Calculated properties

Task: estimate the hybrid DFT (HSE06) result for NbTaV [Imma, #74].
Answer: volume of the unit cell 201.7 Å³ and number of atoms in the cell 12

Task: estimate the PET-OMat-S (machine-learned potential) result for Au₄Cd₆Rb [P6̄m2, #187].
Answer: unit-cell volume 262.7 Å³ and number of formula units Z 1

Task: estimate the MACE-MPA-0 (machine-learned potential) result for Au₂In₃P₅ [C2/m, #12].
Answer: cell volume (Z = 2) 396.7 Å³ and volume per atom 19.84 Å³

Q: What does DFT (PBEsol) give for CdSrTl₂ [P4/mmm, #123]?
A: The unit cell volume is 112.0 Å³, the number of atoms in the cell is 4 and the volume per atom is 28.00 Å³.